Simulation summary

* FeMg₆NiO₈ (Pmmm): r2SCAN+U and HSE06 ε(0) 10.5
* HfNiTi (Cmcm): DFT-r2SCAN net magnetic moment μ 0.00 μB/atom
* barium gallate (Ama2): DFT-r2SCAN (remark: without LO-TO splitting) highest Γ-point phonon frequency 804 cm-1
* Au(111) (Fm3̄m) deposited on AlGaN₂(010) (Pmc2₁) [wurtzite (10-10)]: r2SCAN+rVV10 (remark: this method failed a lab check: work of separation) work of separation per unit area 1.68 J/m^2
* LiHF2 (R-3m): DFT-r2SCAN minimum optical phonon frequency ω_min at the Γ point (imaginary modes negative) 163.1 cm-1, average ε∞ 1.879, long-wavelength refractive index n∞ averaged over polarisation directions 1.371, optical birefringence (extraordinary minus ordinary) 0.097; vs experiment: refractive index = 1.319 (at 589 nm, middle principal value)
* SrZn(SeO4)2 (R-3), electrons: HSE06 + spin-orbit coupling Seebeck coefficient at 300 K and a carrier concentration of 1e+18 cm⁻³ -392 uV/K, Seebeck coefficient at 300 K and a carrier concentration of 1e+19 cm⁻³ -202 uV/K, Seebeck coefficient at 300 K and a carrier concentration of 1e+20 cm⁻³ -63 uV/K
* melt-quenched amorphous HfAlLaON (35.2 at.% Hf, 2 at.% Al, 2 at.% La, 30.5 at.% O and 30.5 at.% N): r2SCAN+rVV10 (remark: a learned potential made the glass; this method failed its lab check; its conductivities tend to be low) Allen-Feldman thermal conductivity at 300 K 0.801 W/(m·K), Dth at 300 K 0.332 mm²/s
* B₂InN₆Sc₂Y (Cm): DFT-PBEsol E_form -0.96 eV/atom